Ti4RhPd3 (P4/mmm) by r²SCAN → ΔE_hull 31 meV per atom, cohesive energy Ec 5.16 eV atom⁻¹, total DOS at the Fermi energy 0.85 per eV per atom, band value of the electronic specific heat coefficient 16.08 mJ/(mol K²), ρ_calc 8.33 g/cm^3
Nb6Ta2Zr (C2/m) by r²SCAN → ΔE_hull 40 meV per atom, cohesive energy Ec 6.65 eV atom⁻¹, total DOS at the Fermi energy 1.36 per eV per atom, band value of the electronic specific heat coefficient 28.71 mJ/(mol K²), ρ_calc 10.07 g/cm^3, formation energy with SOC 0.035 eV atom⁻¹
Y6C2NTe3 (C2/m) by r²SCAN → ΔE_hull 46 meV per atom, cohesive energy Ec 5.57 eV atom⁻¹, total DOS at the Fermi energy 0.26 per eV per atom, band value of the electronic specific heat coefficient 7.3 mJ/(mol K²), ρ_calc 6.03 g/cm^3, formation energy with SOC -1.267 eV atom⁻¹
Am2CeO6 (P-3m1) by r²SCAN → ΔE_hull 11 meV per atom, cohesive energy Ec 6.13 eV atom⁻¹, total DOS at the Fermi energy 0.58 per eV per atom, band value of the electronic specific heat coefficient 12.24 mJ/(mol K²), ρ_calc 10.15 g/cm^3, formation energy with SOC -3.373 eV atom⁻¹
Rh5Fe2Ge (Pbam) by r²SCAN → ΔE_hull 0.0 meV per atom, cohesive energy Ec 5.35 eV atom⁻¹, total DOS at the Fermi energy 0.41 per eV per atom, band value of the electronic specific heat coefficient 7.76 mJ/(mol K²), ρ_calc 10.66 g/cm^3
Zn4Ag2Cu (C2/m) by r²SCAN → ΔE_hull 98 meV per atom, cohesive energy Ec 2.20 eV atom⁻¹, total DOS at the Fermi energy 0.26 per eV per atom, band value of the electronic specific heat coefficient 4.27 mJ/(mol K²), ρ_calc 8.52 g/cm^3
Al3AgY6 (P21/m) by r²SCAN → ΔE_hull 64 meV per atom, cohesive energy Ec 4.14 eV atom⁻¹, total DOS at the Fermi energy 0.81 per eV per atom, band value of the electronic specific heat coefficient 19.2 mJ/(mol K²), ρ_calc 4.71 g/cm^3
FeCo2Se4 (Cm) by r²SCAN → ΔE_hull 93 meV per atom, cohesive energy Ec 3.74 eV atom⁻¹, total DOS at the Fermi energy 0.35 per eV per atom, band value of the electronic specific heat coefficient 5.88 mJ/(mol K²), ρ_calc 6.67 g/cm^3
SrAuGa3 (Cmcm) by r²SCAN → ΔE_hull 0.0 meV per atom, cohesive energy Ec 3.34 eV atom⁻¹, total DOS at the Fermi energy 0.32 per eV per atom, band value of the electronic specific heat coefficient 3.80 mJ/(mol K²), ρ_calc 7.79 g/cm^3, formation energy with SOC -0.605 eV atom⁻¹
ZnPd2Sc (I4/mmm) by r²SCAN → ΔE_hull 0.0 meV per atom, cohesive energy Ec 4.23 eV atom⁻¹, total DOS at the Fermi energy 0.37 per eV per atom, band value of the electronic specific heat coefficient 3.52 mJ/(mol K²), ρ_calc 8.60 g/cm^3
HfTiRh2 (Cmcm) by r²SCAN → ΔE_hull 67 meV per atom, cohesive energy Ec 6.31 eV atom⁻¹, total DOS at the Fermi energy 0.76 per eV per atom, band value of the electronic specific heat coefficient 7.16 mJ/(mol K²), ρ_calc 11.16 g/cm^3, formation energy with SOC -0.828 eV atom⁻¹
Al17Mg2 (R-3m) by r²SCAN → ΔE_hull 104 meV per atom, cohesive energy Ec 3.29 eV atom⁻¹, total DOS at the Fermi energy 0.39 per eV per atom, band value of the electronic specific heat coefficient 17.5 mJ/(mol K²), ρ_calc 2.49 g/cm^3